Crystal, Symmetry, Theory, Result
Ac2AgNiO6, "P21/c, No. 14", r2SCAN+U, Ag-4d N(E_F) per eV per Ag atom 0.36; Ni-3d N(E_F) per eV per Ni atom 0.14; Ac-6d N(E_F) per eV per Ac atom 0.008; Ac-5f N(E_F) per eV per Ac atom 0.005; O-2p N(E_F) per eV per O atom 0.14
Ca3Cu2In3, "C2/m, No. 12", DFT (r2SCAN), Ca-3d N(E_F) per eV per Ca atom 0.37; Cu-3d N(E_F) per eV per Cu atom 0.11; In-5s N(E_F) per eV per In atom 0.049; In-5p N(E_F) per eV per In atom 0.67
GaIn8Pd3, "Pm-3m, No. 221", DFT (r2SCAN), Pd-4d N(E_F) per eV per Pd atom 0.15; In-5s N(E_F) per eV per In atom 0.098; In-5p N(E_F) per eV per In atom 0.31; Ga-4s N(E_F) per eV per Ga atom 0.030; Ga-4p N(E_F) per eV per Ga atom 0.29
ScSi (scandium monosilicide), "Cmcm, No. 63", DFT (r2SCAN), Sc-3d N(E_F) per eV per Sc atom 0.72; Si-3p N(E_F) per eV per Si atom 0.16